{"compound": "MgZn3S2Te2", "space_group": "P3m1", "method": "PBE", "conventional cell volume [Å³]": 203.9, "number of atoms in the cell": 8, "volume per atom [Å³]": 25.48}
{"compound": "intermetallic CoNi3Cu2", "space_group": "P3m1", "method": "EAM (force field)", "volume of the conventional unit cell [Å³]": 67.45, "number of formula units Z": 1}
{"compound": "L11 PtCu", "method": "PET-OMAD-S (machine-learned potential)", "unit cell volume (hexagonal axes, Z = 3) [Å³]": 80.27}
{"compound": "titanium platinum sulfide (TiPtS4)", "space_group": "P2/m", "method": "PBE+D3(BJ)", "unit-cell volume (6 atoms) [Å³]": 109.4, "volume per atom [Å³]": 18.23}
{"compound": "MgSnVO3F3", "space_group": "Pmn2_1", "method": "r2SCAN", "unit cell volume (Z = 2) [Å³]": 204.5}
{"compound": "Be2PbSiP4", "space_group": "I-4", "method": "r2SCAN+rVV10", "volume of the unit cell (16 atoms) [Å³]": 296.8}
{"compound": "PbSi9", "space_group": "I-4", "method": "PET-OMAD-S (machine-learned potential)", "cell volume [Å³]": 429.2, "number of formula units Z": 2}
{"compound": "YRh3B2", "space_group": "P6/mmm", "method": "r2SCAN", "conventional cell volume [Å³]": 78.66, "number of formula units Z": 1, "volume per atom [Å³]": 13.11}